Computed values

Ti2ZnAl3 (Cmmm)
functional: r2SCAN meta-GGA
remark: metallic, and in good metals electrons carry most of the heat
electronic thermal conductivity by Wiedemann Franz at 300 K: 50 W/(m K)
bulk over shear modulus: 1.36
longitudinal sound speed: 7.31 km/s
transverse sound speed: 4.45 km/s
mean sound speed: 4.92 km/s
Debye temperature: 587 K
minimum lattice thermal conductivity: 1.5 W/(m K)

chalcopyrite ZnSiP2
functional: GW (G0W0@r2SCAN)
calculated band gap: 2.2 eV
measured: band gap = 2.14 eV (124 K, pseudodirect or indirect, weak, E perpendicular to c, possibly defect-related, absorption)

orthorhombic BaSr3Co2Pd2N2 (No. 69), under biaxial strain of +0.5% in the (010) plane
functional: r2SCAN meta-GGA
volume: 21 Å³ per atom

hexagonal Zr9Mo4B (No. 194)
functional: r2SCAN meta-GGA
shear modulus: 47.6 GPa
Young's modulus: 128 GPa
Poisson ratio: 0.34
density: 7.30 g/cm³
hydrostatic bulk modulus: 136 GPa
universal anisotropy index: 0.09

SrNi2Ga2 (Fddd)
functional: r2SCAN meta-GGA
elastic constant (C44): 4.3 GPa
elastic constant (C55): 28.9 GPa
elastic constant (C66): 5.5 GPa

monoclinic C6H8AgBrN2 (No. 14)
functional: r2SCAN+rVV10
electron mass within layers: 4.1 m_e
electron density of states mass: 3.8 m_e
effective density of conduction states at 300 K: 1.8e+20 per cm³
distance to the next conduction band: 0.00 eV
hole mass: 7.6 m_e
hole mass within layers: 5.9 m_e

monoclinic K4Sr2TiAs4 (No. 9)
functional: r2SCAN+rVV10
field gradient Vzz (Ti): -0.96 ×10²¹ V/m²
field gradient's asymmetry (Ti): 0.12
quadrupole coupling size (Ti): 5.75 MHz
highest NQR line (Ti): 1.23 MHz

monoclinic BaSi7N10 (No. 7), Si antisite on the N site (Si_N), Wyckoff site 2a, x = 0.22, y = 0.16, z = 0.34
functional: HSE06 hybrid DFT
remark: further charges may be stable
transition level above valence band (+3/+2): 0.53 eV
transition level below conduction band (+3/+2): 4.74 eV
transition level above valence band (+2/+1): 1.15 eV
transition level below conduction band (+2/+1): 4.13 eV
transition level above valence band (+1/0): 2.07 eV
transition level below conduction band (+1/0): 3.21 eV

tetragonal TiPd2Bi (No. 123)
functional: r2SCAN meta-GGA
quadrupole coupling size (Pd): 104 MHz
highest NQR line (Pd): 31.1 MHz
field gradient Vzz (Bi): -32.4 ×10²¹ V/m²
field gradient's asymmetry (Bi): 0.00
quadrupole coupling size (Bi): 331 MHz
highest NQR line (Bi): 55.2 MHz

monoclinic Mg2VO3(PO4) (No. 8)
functional: r2SCAN meta-GGA
remark: signs depend on the cell's orientation
piezoelectric stress coefficient (e11): 1.95 C/m²
piezoelectric stress coefficient (e12): -0.20 C/m²
piezoelectric stress coefficient (e13): -0.04 C/m²
piezoelectric stress coefficient (e15): -0.62 C/m²
piezoelectric stress coefficient (e24): -0.01 C/m²
piezoelectric stress coefficient (e26): 0.09 C/m²

rhombohedral ZnCoCm2O6 (No. 148)
functional: r2SCAN+U shifted to the HSE06 gap
calculated onset above band gap: 0.10 eV
onset of direct absorption at 10 per μm: 2.90 eV
direct absorption at 589 nm: 0.00 per μm
efficiency of an ideal solar cell 0.5 μm thick by direct absorption: 7.6 %

Rb6BaCa4Zr3O14 (C2)
functional: r2SCAN+U ΔSCF, scaled to measurement
estimated energy of Ce³⁺'s lowest 4f-5d absorption: 1.97 eV

CrPtB (Cmcm)
functional: r2SCAN meta-GGA
magnetic moment: 0.0 μB per atom

rhombohedral CsNaHg2Br6 (No. 148)
functional: r2SCAN+rVV10 shifted to the HSE06 gap
refractive index at long wavelengths: 1.84
electronic permittivity: 3.40
refractive index at 589 nm: 1.91
birefringence at long wavelengths: 0.021
birefringence at 589 nm: 0.030
Abbe number: 17

CaCoRu2B2 (Cmmm)
functional: r2SCAN meta-GGA
electrons per atom (filled shells, Co 3d): 7.6
band centre from the Fermi level (filled shells, Co 3d): -2.87 eV
electrons per atom (filled shells, Ru 4d): 7.4
band centre from the Fermi level (filled shells, Ru 4d): -2.61 eV
electrons per atom (filled shells, B 2p): 2.5
band centre from the Fermi level (filled shells, B 2p): -3.93 eV

La3Si6N11 (P4bm), (100) surface, ending in N over Si, from the bulk band edges
functional: HSE06 hybrid DFT
surface ionization energy: 5.3 eV

orthorhombic LuScO3 (No. 62), valence-band holes
functional: r2SCAN+SOC
highest power factor over relaxation time (300 K): 19 ×10¹⁰ W/(m K² s)
highest power factor over relaxation time (600 K): 24 ×10¹⁰ W/(m K² s)
highest power factor over relaxation time (900 K): 22 ×10¹⁰ W/(m K² s)

monoclinic W3MoS4O4 (No. 6), uniaxial strain ∥ [100]: -2%
functional: rVV10
remark: without LO-TO splitting
highest zone-center phonon: 613 cm⁻¹

rhombohedral Hf2RhAl3 (No. 166)
functional: r2SCAN meta-GGA
mean Bader basin volume (Hf): 16.1 Å³
mean Bader basin volume (Rh): 28.3 Å³
mean Bader basin volume (Al): 13.1 Å³

CdZnTeSe (I212121)
functional: r2SCAN+rVV10
shear modulus: 19.4 GPa
Young's modulus: 51.9 GPa
Poisson ratio: 0.34
density: 5.68 g/cm³
hydrostatic bulk modulus: 53.0 GPa
universal anisotropy index: 0.87

monoclinic Pd3Pt2Sn2 (No. 12)
functional: r2SCAN meta-GGA
mean interband ε2 from 800 to 2500 nm: 28

rhombohedral NiPS3 (No. 148), at 300 kelvin
functional: r2SCAN+rVV10
lattice thermal conductivity (a): 12 W/(m K)
lattice thermal conductivity (b): 12 W/(m K)
lattice thermal conductivity (c): 1.8 W/(m K)

monoclinic Bi2CuTiO6 (No. 14)
functional: r2SCAN meta-GGA
elastic constant (C44): 63.2 GPa
elastic constant (C55): 44.8 GPa
elastic constant (C66): 62.5 GPa
elastic constant (C15): -11.5 GPa
elastic constant (C25): -7.1 GPa
elastic constant (C35): -0.5 GPa

orthorhombic C4H10AuO2PSe2 (No. 45)
functional: r2SCAN+rVV10
distance to the next valence band: 1.00 eV

trigonal Bi2Ge2S5 (No. 164)
functional: r2SCAN and r2SCAN+rVV10
remark: has imaginary modes
electronic permittivity: 16.6
refractive index: 4.07
birefringence: 1.011
reflectance below the gap: 0.367
electronic polarisability: 41.8 Å³ per formula unit
highest polar longitudinal frequency: 276 cm-1

cubic KMgF3 (100)/cubic SrTiO3 (100), coincidence cell 3
functional: r2SCAN+rVV10
work of separation: 0.768 J/m²
shortest distance across: 2.15 Å
interface dipole: -0.126 eV

Mg14GaSn (P4/mmm)
functional: r2SCAN meta-GGA
reflectance (450 nm): 85 %
reflectance (550 nm): 84 %
reflectance (633 nm): 85 %
reflectance (650 nm): 85 %

rhombohedral RbBa3SbO6 (No. 167)
functional: r2SCAN meta-GGA
hole mass (in the ab plane): 5.5 m_e
hole mass (along c): 12 m_e

tetragonal Ca2YMg3 (No. 123)
functional: PET-MAD-S 1.6 (machine-learned potential)
shear modulus (Hill average): 16.14 GPa
Young's modulus (Hill average): 40.80 GPa
elastic constant C11: 38.69 GPa
elastic constant C12: 24.39 GPa
elastic constant C13: 24.18 GPa
elastic constant C33: 36.34 GPa

tetragonal SmCo2B2 (No. 139)
functional: r2SCAN meta-GGA
volume: 12 Å³ per atom

monoclinic La2Ta2O7F2 (No. 12)
functional: r2SCAN meta-GGA
rms displacement at 298 K (O, a): 0.091 Å
rms displacement at 298 K (O, b): 0.085 Å
rms displacement at 298 K (O, c): 0.085 Å
rms displacement at 298 K (F, a): 0.111 Å
rms displacement at 298 K (F, b): 0.094 Å
rms displacement at 298 K (F, c): 0.095 Å

CsKZrCl6 (P-31c)
functional: r2SCAN+rVV10
hole mass (in the ab plane): 23 m_e
hole mass (along c): 17 m_e